Simulation summary

r2SCAN+rVV10 predicts that MgCd2P2 (P3m1, no. 156) has a unit cell volume of 109.5 Å³ and a number of formula units Z of 1.
DFT (r2SCAN) predicts that ordered In0.25Al0.75N (Pna21, no. 33) has a unit cell volume of 367.4 Å³ and a number of atoms in the cell of 32.
DFT (PBEsol) gives YInSc2O6 (R32) a unit cell volume (hexagonal axes) of 368.6 Å³, a number of atoms in the cell of 30 and a volume per atom of 12.29 Å³.
DFT (PBEsol) gives MgGeTeO6 (P312, no. 149) a unit cell volume (Z = 1) of 98.01 Å³.